Simulation summary

Task: estimate the spin-polarised G0W0 from HSE06 (with r²SCAN+U's spin-orbit coupling added) result for cubic LaCuO₃.
Answer: CBM spin splitting (G0W0+SOC, HSE06 starting point) 0.00 eV, SOC-corrected G₀W₀ bandgap (HSE06 starting point) 2.07 eV and offset of the lowest unoccupied d level above the conduction band edge from HSE06-based G₀W₀ including spin-orbit coupling 0.00 eV